Computed values

r²SCAN run on Al2In3As2Sb3 in No. 8, substitutional Cd on the Al site (Cd(Al)) (site 2 of 2), 1-in-6 replacement finished: unit cell dimension a = 7.575 Å, lattice parameter b = 4.379 Å, unit-cell parameter c = 18.40 Å, mean distance between the dopant and its 4 nearest neighbours = 2.766 Å, per-atom volume change ΔV/V_0 = 0.310 %